Computed values

Bi2Ni2O5 in I4/mmm by r²SCAN+U+rVV10 -> conventional cell volume (Z = 2) 246.1 Å³
rhombohedral BiBa₂Cl in #166 by r²SCAN+rVV10 -> volume of the unit cell (hexagonal axes) 474.4 Å³, number of atoms in the cell 12
trigonal GaZnN₂ in #156 by r²SCAN -> unit cell volume 929.5 Å³, number of atoms in the cell 76
Ni3GaAs3 in Pmn21 by r²SCAN+rVV10 -> cell volume V 608.2 Å³, number of atoms in the cell 42
Zr2V2SnGe in Imma by r²SCAN -> volume of the unit cell 438.3 Å³, number of formula units Z 4, volume per atom 18.26 Å³
SnMgO2 in P4mm by rev-vdW-DF2 -> volume of the conventional unit cell 71.82 Å³, number of formula units Z 1, volume per atom 17.95 Å³
B1 PbSe by rev-vdW-DF2 -> volume of the conventional unit cell 234.9 Å³, number of formula units Z 4
tetragonal Al₂PtRh in #123 by GGA-PBEsol -> volume of the unit cell 54.84 Å³, number of formula units Z 1
cubic TaSrSbO₆ in #216 by LAK -> cell volume 493.1 Å³, number of formula units Z 4
CaMgNbO4F in C2/c by r²SCAN -> unit-cell volume (Z = 4) 425.3 Å³, volume per atom 13.29 Å³
cubic Ti₃HfCN₃ in #221 by r²SCAN -> unit-cell volume (Z = 1) 81.92 Å³
In2GaAlSb4 in R3m by SevenNet-l3i5 (machine-learned potential) -> conventional cell volume (hexagonal axes) 797.5 Å³, number of formula units Z 3